Simulation summary

Formula, Space group, System, Theory, Result
CsCl-type RuGa, -, -, revPBE, spin moment of Ru 0.00 μB
W2Al, "P-3m1, #164", -, GGA-PBEsol, bulk modulus 244 GPa
Sc4Bi3Te, Cmmm, -, r2SCAN+rVV10, elastic constant (C44) 27.8 GPa; elastic constant (C55) 66.4 GPa; elastic constant (C66) 27.8 GPa
KCdSbCl6, P312, -3% biaxial strain in the (0001) plane, GGA-PBEsol, lowest optical phonon at the zone centre (negative if imaginary) 36.07 cm⁻¹; mean electronic relative permittivity 3.267; long-wavelength refractive index (mean over directions) 1.808; birefringence (extraordinary less ordinary index) -0.193
Ti2VCoZnSi, "P21/m, #11", -, r²SCAN, formation energy -0.35 eV per atom
Zr11VO24, "P1, #1", -, r2SCAN+U and HSE06, highest polar longitudinal frequency 825 cm-1
LaYMo2N6, Pc, -, r²SCAN, density 6.59 g/cm³; energy above competing phases 48 meV/atom; cohesive energy 5.86 eV/atom
K3AgMo2O8, P-3m1, -, r²SCAN, energy above hull 14 meV/atom; cohesive energy 4.84 eV/atom; density 3.77 g/cm³